First-principles data

[DFT-HSE06] AuLaO2 [R-3m, No. 166]: unit cell volume (hexagonal axes) = 232.1 Å³, number of formula units Z = 3
[r²SCAN+rVV10] HHgS2Ta [P-6m2, No. 187]: unit cell volume (5 atoms) = 89.20 Å³
[DFT-r2SCAN] InS2Sc [P6_3/mmc, No. 194]: volume of the unit cell (Z = 2) = 180.6 Å³
[DFT-r2SCAN] Al3InN4 [Cm, No. 8]: unit cell volume = 185.9 Å³, number of formula units Z = 2